Calculations on Sc₅NbN₆ (space group No. 12) with DFT (r2SCAN) yield a bulk modulus of 233 GPa. With DFT (r2SCAN), we obtain for CaSc₄B₄ON₂ (space group No. 164) a bulk modulus of 173 GPa.